Calculated properties

Q: What does PBEsol give for TiCa2SiO6 [P4/mmm]?
A: The volume of the unit cell (Z = 1) is 103.0 Å³.

Task: estimate the LDA result for InAl2N3 [C2/m].
Answer: volume of the unit cell (Z = 4) 232.8 Å³

Task: estimate the r2SCAN result for Al3GaBAs5 [R3m].
Answer: volume of the unit cell (hexagonal axes) 633.4 Å³ and number of formula units Z 3

Task: estimate the r2SCAN result for AlHf3C [Cmcm].
Answer: volume of the unit cell (Z = 4) 345.8 Å³

Task: estimate the PBEsol result for Nb2Ta3N5 [Amm2].
Answer: volume of the unit cell (20 atoms) 213.1 Å³

Q: What does BEEF-vdW give for RhTaZr2 [Cmmm]?
A: The volume of the unit cell (Z = 2) is 153.8 Å³ and the volume per atom is 19.23 Å³.

Task: estimate the SevenNet-0 (machine-learned potential) result for FeLaSi2 [P2_1/m].
Answer: volume of the unit cell (Z = 2) 143.2 Å³ and volume per atom 17.90 Å³

Q: What does PBE give for BeIr3La2 [R-3m]?
A: The volume of the unit cell (hexagonal axes) is 329.6 Å³ and the number of formula units Z is 3.

Q: What does r2SCAN give for GaSr6Ge [Amm2]?
A: The volume of the unit cell (Z = 2) is 674.6 Å³.

Task: estimate the PBEsol result for Si [C2/m].
Answer: volume of the unit cell (16 atoms) 334.3 Å³ and volume per atom 20.89 Å³

Task: estimate the HSE06 result for IrRuZrSi2 [I-4m2].
Answer: volume of the unit cell (Z = 2) 153.3 Å³

Q: What does r2SCAN give for NiMnAs6 [C2/m]?
A: The volume of the unit cell (Z = 4) is 596.2 Å³.

Task: estimate the MEAM (force field) result for MnFe5Co2 [Cmm2].
Answer: volume of the unit cell (Z = 2) 185.9 Å³

Q: What does r2SCAN give for NbTi3N4 [P4/mmm]?
A: The volume of the unit cell is 79.65 Å³ and the number of atoms in the cell is 8.

Task: estimate the PBEsol result for K3SbS4 [Cmc21].
Answer: volume of the unit cell (32 atoms) 912.3 Å³

Q: What does MACE-MPA-0 (machine-learned potential) give for In3Mn2 [P4/m] (remark: not the ground state)?
A: The volume of the unit cell is 196.5 Å³ and the number of formula units Z is 2.

Task: estimate the PET-OMat-S (machine-learned potential) result for Pt4Ti3 [I4/mmm].
Answer: volume of the unit cell (Z = 2) 225.6 Å³

Q: What does HSE06 give for Os2Ca2Si2C [C2/m]?
A: The volume of the unit cell is 242.0 Å³ and the number of atoms in the cell is 14.

Task: estimate the LDA result for RuScLi2O6 [Fm-3m].
Answer: volume of the unit cell 458.1 Å³ and number of formula units Z 4

Task: estimate the RPBE result for Ga4As3Sb [Pmm2].
Answer: volume of the unit cell 212.4 Å³, number of atoms in the cell 8 and volume per atom 26.55 Å³

Q: What does r2SCAN give for TaPt6Cu2 [P-31m]?
A: The volume of the unit cell (Z = 1) is 133.7 Å³.

Task: estimate the MACE-MPA-0 (machine-learned potential) result for Li2Rb2SiO4 [C2/m].
Answer: volume of the unit cell (18 atoms) 224.2 Å³

Task: estimate the PET-MAD-S 1.6 (machine-learned potential) result for SnPbCs2Cl6 [P4/mmm].
Answer: volume of the unit cell 355.4 Å³ and number of atoms in the cell 10

Task: estimate the HSE06+D3 result for BI3 [P6_3/m] (remark: doubtful: two programs disagree under rev-vdW-DF2).
Answer: volume of the unit cell (8 atoms) 349.6 Å³ and volume per atom 43.71 Å³

Q: What does optB88-vdW give for forsterite (Mg2SiO4) [Pnma]?
A: The volume of the unit cell (28 atoms) is 294.3 Å³.

Task: estimate the PBE result for C40 NbGe2.
Answer: volume of the unit cell 148.1 Å³, number of formula units Z 3 and volume per atom 16.46 Å³

Task: estimate the r2SCAN result for SmTaON2 [Pmn21].
Answer: volume of the unit cell 253.8 Å³ and number of atoms in the cell 20

Task: estimate the r2SCAN result for Ti2Mn3Al [C2/m].
Answer: volume of the unit cell 174.7 Å³, number of atoms in the cell 12 and volume per atom 14.56 Å³

Task: estimate the PET-MAD-S 1.6+D3(BJ) (machine-learned potential) result for MgAg2SnTe4 [Aem2].
Answer: volume of the unit cell 1057 Å³ and number of formula units Z 4

Task: estimate the LDA result for Sn3Ge4C3 [Cm].
Answer: volume of the unit cell (Z = 2) 356.4 Å³ and volume per atom 17.82 Å³

Task: estimate the r2SCAN result for ThIr4B4 [P42/n].
Answer: volume of the unit cell (18 atoms) 235.6 Å³

Task: estimate the PET-OMat-S (machine-learned potential) result for ZrHfPb2O6 [P1].
Answer: volume of the unit cell (10 atoms) 147.2 Å³ and volume per atom 14.72 Å³